{"compound": "double perovskite Ba2ScTaO6", "space_group": "Fm-3m", "system": "O vacancy, in the growth that favours it most", "method": "r2SCAN with HSE06 band edges", "remark": "further charges may be stable", "E_form (E_F at midgap) [eV]": -1.31}
{"compound": "InS", "space_group": "R3m", "system": "chlorine replacing sulfur, site 3a at 0 0 0.29, in the growth that favours it most", "method": "r2SCAN+rVV10 with HSE06 band edges", "remark": "further charges may be stable", "E_form (E_F at midgap) [eV]": 0.56}
{"compound": "K₄B₁₀O₁₅(OH)₄", "space_group": "C2/c", "system": "nitrogen replacing oxygen, site 8f at 0.17 0.49 0.03, in the growth that favours it most", "method": "r2SCAN with HSE06 band edges", "E_form (E_F at midgap) [eV]": 3.29}
{"compound": "FeSi2", "space_group": "Cmce", "system": "In on Si's site, site 16g at 0.13 0.23 0.45, in the growth that favours it most", "method": "r2SCAN with HSE06 band edges", "E_form (E_F at midgap) [eV]": 2.17}
{"compound": "RbNbO₃", "space_group": "P4mm", "system": "barium replacing rubidium, in the growth that favours it most", "method": "r2SCAN with HSE06 band edges", "remark": "further charges may be stable", "E_form (E_F at midgap) [eV]": -1.09}
{"compound": "TiS₃", "space_group": "P2₁/m", "system": "oxygen replacing sulfur, site 2e at 0.74 0.25 0.45, in the growth that favours it most", "method": "r2SCAN+rVV10 with HSE06 band edges", "E_form (E_F at midgap) [eV]": 1.28}
{"compound": "BaZn₂O₃", "space_group": "Immm", "system": "oxygen interstitial, in the growth that favours it most", "method": "r2SCAN with HSE06 band edges", "E_form (E_F at midgap) [eV]": 2.39}
{"compound": "Sc₂(SeO₃)₃", "space_group": "P6₃/m", "system": "nitrogen replacing oxygen, site 6h at 0.13 0.51 0.25, in the growth that favours it most", "method": "r2SCAN with HSE06 band edges", "E_form (E_F at midgap) [eV]": 3.91}
{"compound": "Lu6WO12", "space_group": "R-3", "system": "interstitial H, in the growth that favours it most", "method": "r2SCAN with HSE06 band edges", "E_form (E_F at midgap) [eV]": 0.50}
{"compound": "haidingerite (CaHAsO₄·H₂O)", "system": "silicon replacing arsenic, in the growth that favours it most", "method": "r2SCAN+rVV10 with HSE06 band edges", "remark": "further charges may be stable", "E_form (E_F at midgap) [eV]": 0.73}
{"compound": "wolframite-type GaTaO4", "space_group": "P2/c", "system": "O vacancy, site 4g at 0.23 0.11 0.92, in the growth that favours it most", "method": "r2SCAN with HSE06 band edges", "E_form (E_F at midgap) [eV]": 0.34}
{"compound": "Ga₂GeTe", "space_group": "I4̄2d", "system": "boron replacing germanium, in the growth that favours it most", "method": "r2SCAN+rVV10 with HSE06 band edges", "E_form (E_F at midgap) [eV]": 0.71}